Formula, Symmetry, System, Theory, Remark, Result, observed
NaLuO2, P63/mmc, -2% uniaxial strain along [1-100], HSE06+BSE, -, refractive index at λ = 589 nm from the Bethe–Salpeter equation 1.989, -
tetragonal CoRhIrPt, P4mm, -, DFT (r2SCAN), -, ρλ product along the least favorable axis 22.6 ×10⁻¹⁶ Ω m², -
orthorhombic CaCuScTe2Se, Cmcm, -, DFT (r2SCAN), -, averaged LO-phonon energy ELO 27 meV, -
tetragonal Sn5As4P, I4/mmm, -, DFT (r2SCAN), -, interband ε2 at 3 eV 16; interband ε2 at 5 eV 2.3, -
orthorhombic Nd2ThS5, Pnma, -, DFT (r2SCAN), -, EFG tensor eigenvalue Vzz for Th 15.5 ×10²¹ V/m²; ηQ(Th) 0.39; abs(CQ) for Th 1163 MHz; Th NQR frequency ν_NQR (highest line) 339 MHz, -
MgSe, Pmmn, -, hybrid DFT (HSE06), -, calculated smallest valence-to-conduction band separation at the same k-point 3.62 eV; calculated SOC-corrected band gap 3.55 eV, "MgSe (zinc blende, F-43m): band gap 4.05 eV (300 K)"
rhombohedral HfTiF6, R-3m, -, r2SCAN+U, -, magnetic moment 0.00 Bohr magnetons per atom, -
hexagonal YAgIn, P-6m2, -, DFT (r2SCAN), -, bare conduction-electron plasma energy Ep 4.80 eV; minimum unscreened ħω_p over polarizations 3.93 eV; lowest-energy plasmon 7.15 eV; localized surface plasmon resonance quality factor −ε1/ε2 at 633 nm 0.24; solar absorptance of an opaque sample 45 %; VLT (10 nm film) 38 %, -
monoclinic KSmPdO3, C2/m, -, DFT (r2SCAN), -, EFG tensor eigenvalue Vzz for K -1.09 ×10²¹ V/m²; ηQ(K) 0.32; abs(CQ) for K 1.59 MHz; K NQR frequency ν_NQR (highest line) 0.811 MHz, -
rhombohedral MnSc2TiO6, R3, -, hybrid DFT (HSE06), -, magnitude of the largest Mn magnetic moment within atomic spheres 4.13 μ_B, -
Zn2SiO4 phase II, -, N_O, r2SCAN with HSE06 band edges, -, number of unpaired electrons (q = +1) 2; number of unpaired electrons (q = 0) 1; number of unpaired electrons (q = -1) 0.00, -
film of Fe3Zn on a-ZrO2, -, -, r2SCAN with HSE06 band edges, a learned potential made the glass; doubtful, hole barrier height 3.786 eV, -
Fm-3m Ar(111) on R-3c AlF3(0001), -, -, r2SCAN+rVV10, -, W_sep 0.05 J/m²; minimum atom–atom distance between film and substrate 3.09 Å; interface dipole -0.01 eV, -
cubic MgCr2Te4, Fd-3m, -, r2SCAN+rVV10 and HSE06, -, strongest infrared line wavenumber 253 cm-1; IR intensity of the most intense mode 810 km/mol; summed IR intensity ΣI_IR 1002 km/mol; highest polar longitudinal optical phonon frequency 268 cm-1, -
Te2SeO7, Pmn21, electrons, r2SCAN + SOC, -, peak τ-scaled power factor σS²/τ at room temperature 15 ×10¹⁰ W/(m K² s); peak τ-scaled power factor σS²/τ at 600 K 27 ×10¹⁰ W/(m K² s); peak τ-scaled power factor σS²/τ at 900 K 31 ×10¹⁰ W/(m K² s), -
monoclinic LiSrSbS3, P21/c, mobile holes (h⁺), r2SCAN + SOC, -, peak τ-scaled power factor σS²/τ at room temperature 6.1 ×10¹⁰ W/(m K² s); peak τ-scaled power factor σS²/τ at 600 K 14 ×10¹⁰ W/(m K² s); peak τ-scaled power factor σS²/τ at 900 K 18 ×10¹⁰ W/(m K² s), -
MnGaAlSe4, I-4, -, hybrid DFT (HSE06), -, optical permittivity ε_opt 5.75; n 2.40; Δn 0.027; below-bandgap Fresnel reflectance 0.169; electronic polarizability 25.3 Å³ per formula unit, -
orthorhombic BeHgS2, Pmc21, -, DFT (PBEsol), -, calculated bandgap 1.14 eV, -
ilmenite-type MgGeO3, R-3, -1.5% biaxial strain in the (10-10) plane, DFT (r2SCAN), -, softest optical mode frequency at q = 0 (negative if unstable) 209.4 cm-1, -
tetragonal Ta2NiPd9, P4/mmm, -, DFT (r2SCAN), -, EFG tensor eigenvalue Vzz for Ta -2.10 ×10²¹ V/m²; ηQ(Ta) 0.03; abs(CQ) for Ta 161 MHz; Ta NQR frequency ν_NQR (highest line) 34.5 MHz; EFG tensor eigenvalue Vzz for Ni -8.58 ×10²¹ V/m²; ηQ(Ni) 0.02, -
orthorhombic Sc7Ge2Te2, Imm2, -, PET-MAD-S 1.6 (machine-learned potential), without LO-TO splitting, maximum zone-center phonon frequency (no LO-TO splitting) 260 cm-1, -
TiSiC2, P3m1, -, DFT (PBEsol), -, softest optical mode frequency at q = 0 (negative if unstable) 201.0 cm-1, -
Fm-3m Rh(111) on R-3m NaYS2(0001), -, -, r2SCAN+rVV10, -, minimum atom–atom distance between film and substrate 2.80 Å; interface dipole 1.93 eV, -
TaWCu2Rh2, Imm2, -, DFT (PBEsol), -, D(E) averaged from about 0.2 eV below to about 0.2 eV above EF 0.943 states/eV per atom, -
tetragonal Rb2NaScBr6, I4/m, -, r2SCAN+rVV10, -, convex hull distance ΔE_hull 0.0 meV/atom; cohesive energy Ec 3.57 eV per atom; density 3.75 g/cm^3, -
rhombohedral Cd3Zn4Se7, R3, -, r2SCAN+rVV10, -, V/N 24.8 Å³ per atom, -
RaS2, C2/c, "(010) surface, 7.2 Å film", hybrid DFT (HSE06), doubtful: it includes the strain energy of another functional's geometry, specific surface energy 0.60 J/m², -
cubic Fr2NaEuI6, Fm-3m, -, r2SCAN+rVV10, -, heat of formation -1.56 eV per atom, -
O1-CoO2, P-3m1, at 600 K, r2SCAN+U+rVV10, -, κ-weighted median phonon group velocity for transport along the least conductive direction 1.5 km s⁻¹; median phonon scattering time for heat-carrying modes in the direction of poorest heat conduction 17 ps, -
monoclinic Sr2CaScSe4, P2/m, -, r2SCAN+rVV10, -, intraband plasma frequency 2.86 eV; RMS Fermi velocity 5.16 ×10⁵ m/s; resistivity–mean free path product (ρλ) 31.3 ×10⁻¹⁶ Ω m²; smallest principal plasma frequency 2.66 eV; maximum plasma frequency 3.15 eV; product of bulk resistivity and mean free path (ρ0λ) along the optimal axis 25.8 ×10⁻¹⁶ Ω m², -
"a-SiN:H (44 at.% Si, 23 at.% N and 33 at.% H, mass density 2.417 g cm⁻³)", -, -, r2SCAN+rVV10, a learned potential made the glass; this method failed its lab check; its conductivities tend to be low, Allen–Feldman thermal conductivity κAF at room temperature 0.770 W/m·K; thermal diffusivity (300 K) 0.384 mm²/s, -
hexagonal CsLaO2, P63/mmc, -, SCAN+rVV10, -, calculated bandgap 3.31 eV, -